Computed values

| Crystal | Symmetry | Method | Remark | ΔHf [eV per atom] |
|---|---|---|---|---|
| FeCo | Fd-3m | r2SCAN meta-GGA | - | -0.10 |
| tetragonal RbGaTe2 | #140 | PET-OMAD-S (machine-learned potential) | - | -0.66 |
| Ca2NI | P63/mmc | r2SCAN meta-GGA | - | -1.38 |
| cubic ThRhSb | #216 | HSE06 hybrid DFT | - | -1.36 |
| Be2CdZn2S5 | R3m | DFT (PBEsol) | - | -0.82 |
| monoclinic KAlS2 | #15 | DFT-LDA | doubtful: it includes the strain energy of another functional's geometry | -1.37 |
| tetragonal Mg5Ga4Al4 | #87 | SevenNet-l3i5 (machine-learned potential) | - | -0.08 |
| orthorhombic potassium cyanate | #46 | PBE0 | - | -0.99 |
| trigonal RbAgPbF6 | #149 | DFT (PBEsol) | - | -1.94 |
| triclinic HfZr8Co2 | #2 | r2SCAN meta-GGA | - | -0.02 |
| hexagonal NbNiGe | #186 | MS-B86bl | - | -0.48 |
| rhombohedral Sc4Pd2AuIn | #166 | HSE06 hybrid DFT | doubtful: it includes the strain energy of another functional's geometry | -0.86 |
| tetragonal Sr2Pt3GaSi4 | #115 | r2SCAN meta-GGA | - | -0.85 |
| monoclinic Ca5VO6 | #12 | r2SCAN meta-GGA | - | -3.03 |
| monoclinic Sc8Ni3 | #12 | r2SCAN meta-GGA | - | -0.27 |
| Sr4Ag3Ga | Pmm2 | DFT-LDA | - | -0.35 |
| orthorhombic ScInSe3 | #70 | r2SCAN meta-GGA | - | -1.26 |
| monoclinic CaAl2F8 | #11 | DFT (PBEsol) | - | -3.63 |
| tetragonal ordered K0.5Na0.5ZnBi | #99 | AM05 | - | -0.18 |
| NbGe3 | P42/mnm | r2SCAN meta-GGA | - | 0.04 |
| trigonal Pt2PdTe6 | #162 | HSE06 hybrid DFT | doubtful: it includes the strain energy of another functional's geometry | -0.47 |
| rhombohedral Cm6HfO12 | #148 | r2SCAN meta-GGA | - | -3.44 |
| zinc-blende ZnPo | - | PBEsol+SOC | - | -0.07 |
| Cu3Co3Te2O16 | P1 | r²SCAN+U | - | -0.86 |